DFT results

When K4Mg2OsTaO6F6 [I4/mmm] is calculated with r²SCAN+rVV10, the mass density is 5.29 g/cm^3 and the cohesive energy is 5.25 eV per atom.

When MoSi₃ [No. 70] is calculated with DFT (r2SCAN), the mass density is 5.11 g/cm^3, the signed distance to the hull of all other phases (positive above) is 95 meV atom⁻¹ and the cohesive energy is 5.17 eV per atom.

When WAl₂As₄ [No. 31] is calculated with r²SCAN+rVV10, the mass density is 6.02 g/cm^3, the cohesive energy is 4.33 eV per atom and the electronic DOS g(EF) is 0.015 per eV per atom.

When K3BiS3 [P213] is calculated with DFT (r2SCAN), the mass density is 3.29 g/cm^3, the signed distance to the hull of all other phases (positive above) is -68 meV atom⁻¹ and the cohesive energy is 3.10 eV per atom.

When Ga₃AlSbAs₃ [No. 156] is calculated with r²SCAN+rVV10, the mass density is 5.04 g/cm^3, the signed distance to the hull of all other phases (positive above) is 49 meV atom⁻¹ and the cohesive energy is 3.48 eV per atom.

In the lab, unstrained BeSe (sphalerite, F-43m) shows a density of 4.315 g/cm³. When zinc-blende BeSe [F-43m] (+0.5% biaxial strain in the (001) plane) is calculated with DFT (r2SCAN), the mass density is 4.223 g/cm^3, the average distance from each atom to its closest neighbor is 2.240 Å, the shortest Be–neighbor distance in the first coordination shell is 2.240 Å, the distance from Be to its farthest first-shell neighbor is 2.240 Å and the out-of-plane strain normal to (001) is -0.389 %.

We ran r²SCAN+rVV10 on glassy 39.2SiO₂·18.2B₂O₃·16.9Al₂O₃·25.7GeO₂ (remark: a learned potential made the glass) and found that its ρ is 2.71 g/cm^3.

When TmAgSi [No. 189] is calculated with DFT (r2SCAN), the mass density is 8.79 g/cm^3, the signed distance to the hull of all other phases (positive above) is -41 meV atom⁻¹ and the electronic DOS g(EF) is 0.13 per eV per atom.

When CoPd₇As₂ [No. 139] is calculated with DFT (PBEsol), the mass density is 10.34 g/cm^3, the signed distance to the hull of all other phases (positive above) is 109 meV atom⁻¹ and the electronic DOS g(EF) is 0.66 per eV per atom.

We ran DFT (r2SCAN) on DyNiAl [P-62m] and found that its mass density is 7.72 g/cm^3.

We ran DFT (PBEsol) on LaZn3In [I4mm] and found that its mass density is 7.265 g/cm^3, its average distance from each atom to its closest neighbor is 2.683 Å, its a-axis length is 4.402 Å, its unit cell dimension c is 10.61 Å and its mean distance between the lanthanum site and the 18 closest atoms is 3.477 Å.

We ran DFT (PBEsol) on NiFeCo₆ [No. 65] and found that its mass density is 9.245 g/cm^3, its average distance from each atom to its closest neighbor is 2.441 Å, its a-axis length is 4.931 Å, its b lattice parameter is 13.89 Å, its unit cell dimension c is 2.456 Å and its mean distance between the nickel site and the 12 closest atoms is 2.466 Å.